DFT results

| Formula | Symmetry | Functional | r2SCAN+U average phonon linewidth-to-frequency ratio at room temperature [%] |
|---|---|---|---|
| Ni$_{9}$O$_{10}$ | P$\bar{1}$, No. 2 | Boltzmann equation in r²SCAN+U | 1.4 |